Computed values

Cu6AgGa6 (Immm) / r²SCAN / energy above hull (E_hull) 45 meV atom⁻¹ / cohesive energy Ec 3.39 eV per atom / N(EF) 0.28 per eV per atom / unrenormalized Sommerfeld coefficient γ0 8.6 mJ/(mol K²) / D_calc 8.25 g/cm³
FeRh6Al (C2/m) / r²SCAN / energy above hull (E_hull) 60 meV atom⁻¹ / cohesive energy Ec 5.41 eV per atom / N(EF) 0.77 per eV per atom / unrenormalized Sommerfeld coefficient γ0 14.48 mJ/(mol K²) / D_calc 10.71 g/cm³
Ni6PtGa (P-6m2) / r²SCAN / energy above hull (E_hull) 56 meV atom⁻¹ / cohesive energy Ec 4.69 eV per atom / N(EF) 1.18 per eV per atom / unrenormalized Sommerfeld coefficient γ0 22.32 mJ/(mol K²) / D_calc 11.12 g/cm³ / formation energy per atom including spin-orbit coupling -0.141 eV per atom
Ba6PtAgAu2 (R3) / r²SCAN / energy above hull (E_hull) 36 meV atom⁻¹ / cohesive energy Ec 3.33 eV per atom / N(EF) 0.64 per eV per atom / unrenormalized Sommerfeld coefficient γ0 15.0 mJ/(mol K²) / D_calc 5.81 g/cm³ / formation energy per atom including spin-orbit coupling -0.546 eV per atom